Computed values

Substitutional Cd on the Ag site (CdAg) in Ag3RbS2 (C2/m) (site 4i at 0.4 0 0.35, in the growth that favours it most) was studied in r2SCAN with HSE06 band edges, where its formation energy with Fermi level in mid gap equals 0.38 eV.

Within r2SCAN with HSE06 band edges, O on Sb's site in half-Heusler ScPtSb (F-43m) (in the growth that favours it most) is found to have a formation energy with Fermi level in mid gap of 4.55 eV.

Within r2SCAN+rVV10 with HSE06 band edges, substitutional Sb on the Ge site (SbGe) in Ag2GeS2Te (Imm2) (in the growth that favours it most) is found to have a formation energy with Fermi level in mid gap of 0.93 eV.

Within r2SCAN+rVV10 with HSE06 band edges, the Zr self-interstitial (Zr_i) in beta-zirconium nitride bromide (in the growth that favours it most) (remark: further charges may be stable) is found to have a formation energy with Fermi level in mid gap of 0.43 eV.

Within r2SCAN with HSE06 band edges, substitutional F on the O site (FO) in scheelite-type zirconium germanate (in the growth that favours it most) is found to have a formation energy with Fermi level in mid gap of 0.25 eV.

Within r2SCAN with HSE06 band edges, N on O's site in CaAlTaO5 (C2/c) (site 4e at 0 0.07 0.25, in the growth that favours it most) (remark: further charges may be stable) is found to have a formation energy with Fermi level in mid gap of 1.85 eV.

Within r2SCAN+rVV10 with HSE06 band edges, the H interstitial (H_i) in AgBaTe3Y (Cmcm) (in the growth that favours it most) (remark: further charges may be stable) is found to have a formation energy with Fermi level in mid gap of 1.89 eV.

Within r2SCAN with HSE06 band edges, substitutional Y on the Cd site (YCd) in rock-salt cadmium sulphide (in the growth that favours it most) (remark: Its formation energy is below zero at every Fermi level, so either the crystal takes up this defect in bulk, or a competing phase that would limit it isn't listed) is found to have a formation energy with Fermi level in mid gap of -0.98 eV.

The Ru interstitial (Ru_i) in α-aluminum oxide (R-3c) (in the growth that favours it most) was studied in r2SCAN with HSE06 band edges (remark: further charges may be stable), where its formation energy with Fermi level in mid gap equals 8.23 eV.

Substitutional Ge on the B site (GeB) in h-boron nitride (in the growth that favours it most) was studied in r2SCAN+rVV10 with HSE06 band edges (remark: The perfect crystal gains by a distortion that a defect or a carrier set off in another calculation, so it is probably unstable at 0 K, and these numbers are for the undistorted form), where its formation energy with Fermi level in mid gap equals 3.87 eV.

S vacancy in AgMg2InS4 (I-42m) (in the growth that favours it most) was studied in r2SCAN with HSE06 band edges (remark: further charges may be stable), where its formation energy with Fermi level in mid gap equals 2.37 eV.

N on O's site in AgPO3 (P21/c) (site 4e at 0.43 0.63 0.29, in the growth that favours it most) was studied in r2SCAN with HSE06 band edges (remark: further charges may be stable), where its formation energy with Fermi level in mid gap equals 2.15 eV.